| compound | symmetry | theory | unit-cell volume [Å³] | number of formula units Z |
|---|---|---|---|---|
| Be$_{2}$HgSSe$_{2}$ | #36 | DFT-PBEsol | 456.2 | 4 |